[DFT-r2SCAN] Cu9Ti2O22B6 (P-1): unit cell volume (78 atoms) = 859.6 Å³
[r2SCANh] ZnLiBO3 (Cc): unit cell volume (24 atoms) = 233.3 Å³
[DFT-r2SCAN] Rh4Ir2Pt3 (C2/m): cell volume V (18 atoms) = 258.1 Å³
[r2SCAN+rVV10] TbSb3Te6 (P2_1/m): cell volume = 665.8 Å³, number of atoms in the cell = 20, volume per atom = 33.29 Å³
[DFT-r2SCAN] TiAsTe (Immm): unit-cell volume = 243.5 Å³, number of formula units Z = 4, volume per atom = 20.29 Å³
[SCAN] ZrAl2CaO6 (P4/mmm): unit cell volume (Z = 1) = 96.81 Å³
[DFT-PBE] cubic strontium tin oxide (Pm-3m): unit cell volume = 69.33 Å³, number of atoms in the cell = 5, volume per atom = 13.87 Å³
[DFT-r2SCAN] Nb4TaZrN6 (Cm): cell volume (Z = 2) = 265.8 Å³
[PET-OMat-S (machine-learned potential)] BaWO3 (Pm-3m): cell volume V (Z = 1) = 72.81 Å³, volume per atom = 14.56 Å³
[MACE-MPA-0 (machine-learned potential)] Bi2TeO6 (R-3): volume of the conventional unit cell (hexagonal axes, 27 atoms) = 443.6 Å³
[PBE+D3(BJ)] AgInF2Cl2 (P4mm): unit cell volume (6 atoms) = 109.0 Å³, volume per atom = 18.17 Å³
[DFT-r2SCAN] ZnRh5Co4 (P4/mmm): unit cell volume = 128.9 Å³, number of atoms in the cell = 10, volume per atom = 12.89 Å³